With DFT-r2SCAN, we obtain for Rh3Y4Zr (space group I4/mcm) an energy above hull of 51 meV/atom, a cohesive energy of 5.49 eV/atom, a states at Fermi level of 0.87 per eV per atom, an unenhanced Sommerfeld coefficient of 16.48 mJ/(mol K²) and a density of 6.99 g/cm³.
Calculations on AuBa3In2 (space group C2/c) with DFT-r2SCAN yield an energy above hull of 59 meV/atom, a cohesive energy of 2.98 eV/atom, a states at Fermi level of 0.64 per eV per atom, an unenhanced Sommerfeld coefficient of 9.06 mJ/(mol K²), a density of 5.98 g/cm³ and a formation energy with spin-orbit coupling of -0.594 eV/atom.